Simulation summary

Experiment gives ZnS (phase not stated) a cohesive energy of 145 kcal/mol (thermochemical cycle). Experiment gives ZnS (wurtzite 2H, P63mc) a density of 4.09 g/cm³ (X-ray density). DFT (r2SCAN) predicts that 54R-ZnS (R3m) has an energy above the convex hull of 0.0 meV per atom, an E_coh of 3.19 eV atom⁻¹ and a ρ of 4.13 g/cc.
r2SCAN+U gives monoclinic SrCuIrO5 (C2/c) a largest local spin moment inside an integration sphere of 1.01 μ_B and a ΔE (lowest non-altermagnetic order minus lowest altermagnetic order) of -29 meV per magnetic atom.
r2SCAN with HSE06 band edges gives an iridium vacancy in ullmannite-type IrSbSe (remark: further charges may be stable) a no. of unpaired electrons for defect charge +1 of 0.00, a no. of unpaired electrons for defect charge 0 of 1, a no. of unpaired electrons for defect charge -2 of 1 and a no. of unpaired electrons for defect charge -3 of 0.00.
DFT (r2SCAN) gives tetragonal ordered Sr0.5Ca0.5 (P4/mmm) (remark: metallic, and in good metals electrons carry most of the heat) a ratio of bulk to shear moduli (K/G) of 2.18, a longitudinal wave velocity of 3.29 km/s, a speed of sound (transverse waves) of 1.76 km/s, an average sound velocity of 1.96 km/s, a TD of 159 K and a glass limit of κ_lat of 0.28 W m⁻¹ K⁻¹.
DFT (r2SCAN) gives hexagonal ZrCuGa (P6_3/mmc) an avg. Bader vol. (Zr) of 14.9 Å³, an avg. Bader vol. (Cu) of 16.2 Å³ and an avg. Bader vol. (Ga) of 18.3 Å³.
Measurements on Fe2Co (phase not stated) find a saturation magnetisation of 2.43 T (298 K, saturation induction, approximate composition). r2SCAN + SOC predicts that Fe2Co (P-1) has a magnetocrystalline anisotropy coefficient of 0.14 MJ/m³, a magnetic anisotropy energy (MAE) of 0.0098 meV per magnetic atom, a μ₀H_K of 0.14 T, a hardness parameter κ of 0.17, a BH_max limit of 259 kJ/m³ and a spin part of the magnetisation of 2.47 T.
DFT (r2SCAN) gives rocksalt tin arsenide a density of states at the Fermi level of 0.31 per eV per atom.
hybrid DFT (HSE06) gives LaLuCu2O2Se2 (P4mm) (+2% biaxial strain in the (100) plane) a theoretical smallest direct gap of 1.917 eV.
r2SCAN with HSE06 band edges gives Si on N's site in Sr3P6O6N8 (P-3) (site 6g at 0.03 0.33 0.39) a no. of unpaired electrons for defect charge +3 of 0.00, a no. of unpaired electrons for defect charge +2 of 1, a no. of unpaired electrons for defect charge +1 of 0.00, a no. of unpaired electrons for defect charge 0 of 1 and a no. of unpaired electrons for defect charge -1 of 0.00.
DFT (r2SCAN) gives the (311) facet of cubic tungsten dinitride (Fd-3m) (outermost layer a half layer of N, subsurface W) a vacuum work function of 5.30 eV.
DFT (r2SCAN) gives orthorhombic Ni8Si2P (Immm) a CIE 1976 lightness of 80, a CIE a* of 0.00, a CIELAB yellow-blue coordinate b* of 9 and a chroma in the CIE L*a*b* colour space of 9.
DFT (r2SCAN) predicts that rhombohedral ScMg8Au6 (R-3) has a real permittivity ε′ at 633 nm of -2.5 and an imaginary part of the relative permittivity at 633 nm of 20.
optB88-vdW predicts that tetragonal ordered Si0.5Ge0.5O2 (I-4) has an E_onset (α = 10 μm⁻¹) of 5.411 eV, a R at 589 nm of 6.366 %, a n at 589 nm of 1.675, a k (589 nm) of 0.000, a n at 193 nm of 1.928 and a k (193 nm) of 0.844.
DFT (r2SCAN) gives tetragonal MoNi12Sn3 (P4/mmm) a partial DOS of Mo 4d states at EF per eV and Mo atom of 1.82, a partial DOS of Ni 3d states at EF per eV and Ni atom of 0.52, a partial DOS of Sn 5s states at EF per eV and Sn atom of 0.014 and a partial DOS of Sn 5p states at EF per eV and Sn atom of 0.29.
MS1 gives YScCTe (P-6m2) (on the lattice of YScCSe) an electronic density of states near the Fermi level (within about 0.2 eV) of 0.135 states/eV per atom.
DFT (r2SCAN) gives orthorhombic Ca3AlN3 (Cmce) a ratio of bulk to shear moduli (K/G) of 2.65, a longitudinal wave velocity of 7.17 km/s, a speed of sound (transverse waves) of 3.59 km/s, an average sound velocity of 4.03 km/s, a TD of 495 K and a glass limit of κ_lat of 1.4 W m⁻¹ K⁻¹.
r2SCAN+rVV10 gives tetragonal Mo2B(001)/cubic GaP(110), fit 2 a shortest film–substrate distance of 2.36 angstrom and an interface dipole barrier of 0.120 eV.
HSE06 + SOC predicts that valence-band holes in rhombohedral lithium hexafluoroaurate (R-3) (remark: The holes are so heavy that they may hop rather than move in bands, which the calculation assumes) has a maximum PF/τ at room temperature of 15 ×10¹⁰ W/(m K² s), a maximum PF/τ at 600 K of 13 ×10¹⁰ W/(m K² s) and a maximum PF/τ at 900 K of 11 ×10¹⁰ W/(m K² s).
HSE06 + SOC predicts that holes in Ba4PtTi2O10 (Cmce) (remark: The holes are so heavy that they may hop rather than move in bands, which the calculation assumes) has a Seebeck coefficient at 900 K and a carrier concentration of 1e+18 cm⁻³ of 774 μV K⁻¹, a Seebeck coefficient at 900 K and a carrier concentration of 1e+19 cm⁻³ of 575 μV K⁻¹, a Seebeck coefficient at 900 K and a carrier concentration of 1e+20 cm⁻³ of 376 μV K⁻¹ and a Seebeck coefficient at 900 K and a carrier concentration of 1e+21 cm⁻³ of 173 μV K⁻¹.
r2SCAN+rVV10 gives Y8AsTe3S3 (R-3m) a partial DOS of Y 4d states at EF per eV and Y atom of 0.54, a partial DOS of As 4s states at EF per eV and As atom of 0.002, a partial DOS of As 4p states at EF per eV and As atom of 0.047, a partial DOS of Te 5s states at EF per eV and Te atom of 0.004, a partial DOS of Te 5p states at EF per eV and Te atom of 0.070 and a partial DOS of S 3p states at EF per eV and S atom of 0.037.
DFT (r2SCAN) predicts that rhombohedral K4Sc3US8 (R-3m) has a bare plasma frequency ωpl of 0.44 eV, an RMS Fermi velocity of 1.59 ×10⁵ m/s, a λ × ρ0 of 427 ×10⁻¹⁶ Ω m², a minimum plasma energy ħω_p of 0.27 eV, an ωp,max of 0.50 eV and a ρ × λ (best axis) of 328 ×10⁻¹⁶ Ω m².
DFT (r2SCAN) predicts that monoclinic barium carbide (C2/c) has an avg. Bader vol. (Ba) of 27.6 Å³ and an avg. Bader vol. (C) of 21.2 Å³.
r2SCAN+rVV10 predicts that rhombohedral Rb3NpPu3Te8 (R-3m) has a Vzz at the Rb nucleus of -3.01 ×10²¹ V/m², an asymmetry parameter η of the Rb EFG tensor of 0.32, a Rb quadrupolar coupling magnitude of 9.73 MHz and a highest Rb NQR frequency of 4.94 MHz.
r2SCAN with HSE06 band edges gives a chlorine substitutional on sulfur in tetragonal BaPt2S3 (P4_12_12) (Wyckoff 8b, (x, y, z) = (0.17, 0.26, 0.75)) a no. of unpaired electrons for defect charge +1 of 0.00, a no. of unpaired electrons for defect charge 0 of 1 and a no. of unpaired electrons for defect charge -1 of 0.00.